Computed values

| compound | symmetry | method | result |
|---|---|---|---|
| Ni15ZrGe4 | P4/mmm | r²SCAN | energy above hull 18 meV/atom; cohesive energy 4.82 eV/atom; states at Fermi level 0.49 per eV per atom; unenhanced Sommerfeld coefficient 23.0 mJ/(mol K²); density 9.21 g/cm³ |
| InIr4Sr2Sb3 | P-4m2 | r²SCAN | energy above hull 27 meV/atom; cohesive energy 4.77 eV/atom; states at Fermi level 0.48 per eV per atom; unenhanced Sommerfeld coefficient 11.3 mJ/(mol K²); density 10.8 g/cm³; formation energy with spin-orbit coupling -0.543 eV/atom |